DFT results

We ran r²SCAN on LaZn<sub>7</sub> (space group Immm) and found that its energy above hull (E<sub>hull</sub>) is 46 meV atom⁻¹, its cohesive energy (E<sub>coh</sub>) is 2.05 eV/atom, its density of states at the Fermi energy is 0.34 per eV per atom, its γ<sub>band</sub> is 6.40 mJ/(mol K²) and its calculated density is 7.06 g/cm³.
When Co<sub>2</sub>GeSc<sub>2</sub> (space group Immm) is calculated with r²SCAN, the energy above hull (E<sub>hull</sub>) is 100 meV atom⁻¹, the cohesive energy (E<sub>coh</sub>) is 4.74 eV/atom, the density of states at the Fermi energy is 0.40 per eV per atom, the γ<sub>band</sub> is 4.75 mJ/(mol K²) and the calculated density is 5.91 g/cm³.